Task: estimate the HSE06 result for V₂MoO₈ (No. 8).
Answer: calculated smallest direct gap 2.65 eV and calculated band gap in the presence of spin-orbit coupling 2.29 eV